Calculations on Bi2NiO6 (bismuth nickel oxide) [P42/mnm, #136] with G0W0 from HSE06 yield a smallest same-spin direct gap from G0W0 on top of HSE06 of 0.7 eV, an exchange splitting of the conduction band minimum from G0W0 on top of HSE06 of 0.00 eV, a QP energy gap Eg from HSE06-based G0W0 of 0.67 eV and a splitting between majority- and minority-spin valence band edges in HSE06-based G0W0 of 0.00 eV.